According to HSE06 + spin-orbit coupling, holes in ZrNiGe in #62 has a Seebeck coefficient (1e+18 cm⁻³ doping, 600 K) of -29 μV/K, a Seebeck coefficient (1e+19 cm⁻³ doping, 600 K) of -29 μV/K, a Seebeck coefficient (1e+20 cm⁻³ doping, 600 K) of -21 μV/K and a Seebeck coefficient (1e+21 cm⁻³ doping, 600 K) of 45 μV/K.